crystal & symmetry & functional & remark & result \\
\hline
double perovskite cesium sodium yttrium chloride & - & CHGNet 0.3.0+D3(BJ) (machine-learned potential) & - & volume of the unit cell (Z = 4) 1233 Å³; volume per atom 30.81 Å³ \\
LiLaTi$_2$O$_6$ & Amm2 & DFT (PBEsol) & - & unit cell volume (20 atoms) 231.2 Å³; volume per atom 11.56 Å³ \\
ScNi$_4$Al$_3$ & R-3m & r2SCAN meta-GGA & - & unit-cell volume (hexagonal axes) 304.1 Å³; number of formula units Z 3 \\
B20 RuGe & P213 & SOGGA & - & cell volume V 111.3 Å³; number of atoms in the cell 8; volume per atom 13.91 Å³ \\
β-quartz beryllium fluoride & - & SevenNet-l3i5+D3(BJ) (machine-learned potential) & - & cell volume V 110.7 Å³; number of formula units Z 3; volume per atom 12.30 Å³ \\
CuPTe3 & #136 & DFT (PBEsol) & - & cell volume V 524.2 Å³; number of atoms in the cell 20 \\
ZrFeH2 & Cmmm & DFT (PBE) & doubtful & conventional cell volume 148.6 Å³; number of atoms in the cell 16 \\
SrMo$_2$O$_6$ & P4/m & r2SCAN meta-GGA & - & unit cell volume (Z = 5) 581.4 Å³ \\
ZrNi2P2 & I4/mmm & BEEF-vdW & - & volume of the conventional unit cell (Z = 2) 131.7 Å³ \\
MgAgAu$_2$ & I4/mmm & r2SCAN meta-GGA & - & unit cell volume 138.6 Å³; number of formula units Z 2; volume per atom 17.32 Å³ \\
HfTiGe & P4/nmm & PET-OMAD-S (machine-learned potential) & - & cell volume V 103.5 Å³; number of formula units Z 2 \\
Pt$_6$Al$_8$Si & R-3 & PET-MAD-S 1.6 (machine-learned potential) & - & unit cell volume (hexagonal axes, Z = 3) 715.1 Å³ \\